Calculated properties

Calculations on Zn6S3Se2Te (P3m1, no. 156) (-0.75% (0001) biaxial strain) with Stillinger-Weber (force field) yield a lowest optical phonon at the zone centre (negative if imaginary) of 38.38 cm⁻¹.

Calculations on Be4S3O (P-43m) (on the lattice of Be4Se3O) with GGA-PBEsol yield a lowest optical phonon at the zone centre (negative if imaginary) of 177.5 cm⁻¹, a mean electronic relative permittivity of 5.038, a long-wavelength refractive index (mean over directions) of 2.245 and a birefringence (extraordinary less ordinary index) of 0.000.

With r²SCAN, we obtain for the (010) face of SnZnCu2Se2S2 (Fmm2, no. 42) (ZnSnS2 termination above Se and, on the other side, Se termination above 2 Cu) a mean surface energy of 0.47 J/m² and a mean tensile surface stress averaged over directions of 0.8 N/m.

Calculations on Sn3ScAg2Se6 (C2/m, no. 12) with r²SCAN yield a field gradient Vzz (Ag) of -1.99 ×10²¹ V/m², a field gradient's asymmetry (Ag) of 0.88, a field gradient Vzz (Sc) of 1.85 ×10²¹ V/m², a field gradient's asymmetry (Sc) of 0.10, a quadrupole coupling size (Sc) of 9.86 MHz and a highest NQR line (Sc) of 2.11 MHz.